GeHf$_{6}$C$_{6}$Sn (R3m) | r²SCAN | volume of the conventional unit cell (hexagonal axes): 714.8 Å³ | number of atoms in the cell: 42 | volume per atom: 17.02 Å³
Nb$_{7}$TiN$_{8}$ (Cmmm) | PBEsol | unit cell volume (Z = 2): 331.2 Å³
Tc$_{3}$Co (Pm$\bar{3}$m) | WC | volume of the unit cell (4 atoms): 52.24 Å³ | volume per atom: 13.06 Å³
TcCu$_{2}$KBr$_{8}$ (P$\bar{1}$) | r²SCAN+rVV10 | conventional cell volume: 344.6 Å³ | number of formula units Z: 1 | volume per atom: 28.72 Å³
TiMo2TaTe8 (Pmm2) | rev-vdW-DF2 | unit cell volume: 313.9 Å³ | number of atoms in the cell: 12
AlMn$_{3}$ (I4/mmm) | PBEsol | volume of the unit cell: 95.89 Å³ | number of atoms in the cell: 8
MoTi$_{4}$ (I4/m) | r²SCAN | volume of the conventional unit cell (Z = 2): 168.4 Å³
Mg$_{7}$Si$_{4}$O$_{16}$H$_{2}$ (C2) | r²SCAN+rVV10 | volume of the unit cell: 535.3 Å³ | number of atoms in the cell: 58 | volume per atom: 9.230 Å³
lithium scandium oxide (LiScO$_{2}$) (I4$_{1}$/amd) | r²SCAN+rVV10 | unit-cell volume: 160.5 Å³ | number of formula units Z: 4
RuYO$_{4}$ (P2$_{1}$/c) | r²SCAN | volume of the conventional unit cell (24 atoms): 287.0 Å³
cubic BaTiO3 (Pm-3m) | Hartree-Fock+SOC | unit cell volume (5 atoms): 64.14 Å³
stolzite (lead tungsten oxide) | SevenNet-0 (machine-learned potential) | unit cell volume (Z = 4): 378.1 Å³
ScBiO3 (Cc) | PBEsol | conventional cell volume: 539.1 Å³ | number of atoms in the cell: 40
zinc silicon nitride (ZnSiN$_{2}$) (P$\bar{6}$m2) | LDA | unit cell volume (4 atoms): 44.78 Å³
Cd2HgS3 (I-4m2) | Stillinger-Weber (force field) | unit-cell volume (12 atoms): 299.2 Å³
MgB$_{2}$C$_{2}$ (Pnnm) | r²SCAN+D3(BJ)-ATM | cell volume V (Z = 2): 91.03 Å³ | volume per atom: 9.104 Å³
Rb2LiVO4 (Cc) | r²SCAN+rVV10 | cell volume (32 atoms): 512.6 Å³ | volume per atom: 16.02 Å³
Ti$_{2}$RuC$_{2}$N (P$\bar{3}$m1) | PBEsol | unit-cell volume: 57.78 Å³ | number of formula units Z: 1
Ga$_{3}$Al$_{5}$Sb$_{4}$As$_{4}$ (Cm) | HSE06 | volume of the unit cell: 850.8 Å³ | number of formula units Z: 2
Ca2ZrTiO6 (P4/mmm) | SevenNet-l3i5 (machine-learned potential) | cell volume: 131.8 Å³ | number of formula units Z: 1
Ir3Zn (I4/mmm) | PBEsol | volume of the unit cell (8 atoms): 110.5 Å³
BaAgZnO3 (Pmm2) | r²SCAN | unit cell volume (72 atoms): 1068 Å³
Mo$_{3}$WN$_{6}$ (Cmcm) | r²SCAN | unit cell volume (40 atoms): 428.8 Å³
Ba$_{8}$As$_{2}$S$_{5}$ (I4/mmm) | r²SCAN+rVV10 | unit cell volume: 1095 Å³ | number of formula units Z: 2